compound; theory; remark; result
P63/mmc BN(0001) on P-4m2 AlInAs2(100) [zincblende (110)]; r2SCAN+rVV10; -; "ideal work of separation 0.263 J/m^2; minimum atom–atom distance between film and substrate 3.41 Å; interface dipole Δ -0.311 eV"
ThSe2(001) (Pnma) with an Ag2BaS2(0001) (P-3m1) overlayer; r2SCAN+rVV10; -; "ideal work of separation 1.03 J/m^2; minimum atom–atom distance between film and substrate 2.77 Å; interface dipole Δ -0.24 eV"
Hf(0001) (P63/mmc) with a TiAl(101) (P4/mmm) overlayer; r2SCAN+rVV10; -; "ideal work of separation 3.82 J/m^2; minimum atom–atom distance between film and substrate 2.75 Å; junction contact potential -0.20 eV"
BaO2(110) (I4/mmm) with an YNi2(111) (Fd-3m) overlayer; r2SCAN+rVV10; this method failed a lab check: work of separation; ideal work of separation 4.14 J/m^2